Calculated properties

CsLiZn2H6 (space group C2/c) | DFT-r2SCAN | conduction-band effective mass: 0.50 m_0
Ag3US4 (space group P2/c) | DFT-r2SCAN | conduction-band effective mass: 9.80 m_0
La2GeI2 (space group P-3m1) | r2SCAN+rVV10 | conduction-band effective mass: 0.41 m_0
MgHg2Te3 (space group Cc) | DFT-PBEsol (remark: doubtful: the gap is so narrow that the bands may be inverted) | conduction-band effective mass: 0.03 m_0
C13H12ClNO3S (space group P-1) | r2SCAN+rVV10 | conduction-band effective mass: 15.00 m_0
BaCu2O2 (space group I4_1/amd), using the SrCu2O2 cell parameters | DFT-PBEsol | conduction-band effective mass: 0.31 m_0
LaCu2InO4 (space group P-3m1) | HISS+SOC | conduction-band effective mass: 0.50 m_0
tin(II) oxide (SnO) (space group I4/m) | r2SCAN+rVV10 | conduction-band effective mass: 0.81 m_0
Sr3Sc4O9 (space group R-3m) | DFT-PBEsol | conduction-band effective mass: 0.57 m_0
RbAgNiF6 (space group P312) | r2SCAN+U | conduction-band effective mass: 12.00 m_0
PdTiTeO6 (space group P-31c) | DFT-r2SCAN | conduction-band effective mass: 9.60 m_0
KNiInCl6 (space group P312) | r2SCAN+U+rVV10 | conduction-band effective mass: 19.00 m_0
Li2NpMo2O10 (space group P-1) | DFT-r2SCAN | conduction-band effective mass: 5.20 m_0
B4CO4 (space group I-4) | DFT-PBEsol | conduction-band effective mass: 0.55 m_0
AgMgZnGaS4 (space group I-4) | DFT-PBEsol | conduction-band effective mass: 0.19 m_0
yttrium tribromide (YBr3) (space group R-3) | rVV10 | conduction-band effective mass: 1.47 m_0
eulytine (bismuth orthosilicate) | DFT-r2SCAN | conduction-band effective mass: 2.20 m_0
YCrI6 (space group C2) | r2SCAN+U+rVV10 | conduction-band effective mass: 2.20 m_0
Ba3TeS2 (space group P-3m1) | r2SCAN+rVV10 | conduction-band effective mass: 0.43 m_0
AlPuO3 (space group Pm-3m) | DFT-r2SCAN | conduction-band effective mass: 6.00 m_0
praseodymium scandium oxide (PrScO3) (space group Pnma) | DFT-r2SCAN | conduction-band effective mass: 1.60 m_0
TiSi3C4 (space group Pmm2) | r2SCAN+D3(BJ)-ATM | conduction-band effective mass: 0.47 m_0
Y2HfO5 (space group P2_1/c) | DFT-r2SCAN | conduction-band effective mass: 2.20 m_0
GeSi7 (space group P-43m) | HSE06 with spin-orbit coupling where it matters, over all directions | conduction-band effective mass: 0.43 m_0